Within HISS, Ag2GeS2Te in Cmc21 is found to have a volume of the conventional unit cell of 606.7 Å³ and a number of atoms in the cell of 24.
FeSi-type manganese monosilicide was studied in DFT (PBE), where its volume of the conventional unit cell equals 92.86 Å³ and its number of atoms in the cell equals 8.
Within DFT (r2SCAN), Y4CBiSb in Cmcm is found to have a unit cell volume (28 atoms) of 734.2 Å³.
Within r2SCAN+rVV10, ZnBe2Se3 in Cmc21 is found to have a unit-cell volume of 448.6 Å³ and a number of formula units Z of 4.
Within DFT (r2SCAN), LaIrGa in Pnma is found to have a unit cell volume (Z = 4) of 250.0 Å³.
Within MACE-MPA-0 (machine-learned potential), Ca2AuAsO6 in C2/m is found to have a unit cell volume (Z = 2) of 258.3 Å³.
Pb3Ni2S5 in Cmmm was studied in r2SCAN+rVV10, where its volume of the conventional unit cell (20 atoms) equals 422.2 Å³.
Within r2SCAN+D4+SOC, Sr3CdS4 in Pm-3m is found to have a unit cell volume of 205.2 Å³ and a number of formula units Z of 1.
Within DFT (r2SCAN), hexagonal close-packed aluminum is found to have a volume of the conventional unit cell of 32.05 Å³ and a number of atoms in the cell of 2.
Within DFT (r2SCAN), Cs4CdZnO4 in P21212 is found to have a unit-cell volume (20 atoms) of 463.4 Å³ and a volume per atom of 23.17 Å³.
Within DFT (r2SCAN), K3Pu2O5F2 in I4/mmm is found to have a volume of the unit cell of 409.7 Å³ and a number of formula units Z of 2.
Within DFT (r2SCAN), VO2F in P212121 is found to have a unit cell volume of 215.2 Å³ and a number of formula units Z of 4.